DFT results

Q: What does r2SCAN+rVV10 give for Y2GeCl2 (R-3m, No. 166)?
A: The volume is 26.3 A^3/atom.

Q: What does HSE06@PBE give for ordered Mg0.5Cd0.5S (P-4m2, No. 115) ((001) in-plane biaxial strain of +2%)?
A: The calculated minimum direct band gap is 3.102 eV.

In experiments on unstrained AlSb (zincblende, F-43m), the electron mass is 0.39 m_e.
Q: What does PBE+D3(BJ) give for B3 AlSb (+2.25% uniaxial strain parallel to [111]) (remark: doubtful)?
A: The electron effective mass m* is 0.33 m0.

Measurements on SiO2 (I-42d) find a = 5.07, c = 7.17 Å (β-cristobalite).
Q: What does DFT-PBEsol give for beta-cristobalite SiO2 (I-42d) (remark: doubtful)?
A: The unit cell dimension a is 5.005 Å.

In the lab, CuTe (Pmmn) shows a density of 7.09 g/cm³ (orthorhombic, 298 K) and a cohesive energy of 578 kJ/mol (heats of formation).
Q: What does DFT-r2SCAN give for vulcanite CuTe (Pmmn)?
A: The ρ is 6.57 g/cm³, the atomisation energy per atom is 3.16 eV per atom and the N(E_F) is 0.35 per eV per atom.

Q: What does DFT-PBE give for Nd2MgSiO6 (P21/c, No. 14) (remark: 4f moments left out)?
A: The total magnetic moment per atom is 0.00 μ_B/atom.

Q: What does DFT-r2SCAN give for SrPtRh2O6 (C2/m, No. 12)?
A: The heat of formation is -1.34 eV per atom.

Q: What does DFT-r2SCAN give for Ho2AlSi2 (Immm)?
A: The average Al 2p3/2 screening shift is 0.09 eV.